{"formula": "hexagonal Pd6Ge2S", "sg": "P-62m, No. 189", "xc": "DFT-r2SCAN", "cell volume V (9 atoms) [Å³]": 134.6, "volume per atom [Å³]": 14.95}